{"compound": "β-silver bismuth diselenide", "method": "r2SCAN+rVV10", "density [g/cm³]": 8.06, "energy above competing phases [meV/atom]": -7, "experimental value": "AgBiSe2 (P-3m1): density 7.95 g/cm³ (300 K, X-ray density)"}
{"compound": "MnCr2O5", "space_group": "No. 15", "method": "r2SCAN+U", "density [g/cm³]": 5.07}
{"compound": "LB4 (Li2B4O7)", "space_group": "No. 110", "method": "GGA-PBEsol", "density [g/cm³]": 2.37, "experimental value": "density 2.44 g/cm³ (single crystal)"}
{"compound": "Mg3Rh2Hg", "space_group": "P4/mmm", "method": "r2SCAN meta-GGA", "density [g/cm³]": 8.11, "energy above competing phases [meV/atom]": 6, "states at Fermi level [per eV per atom]": 0.32}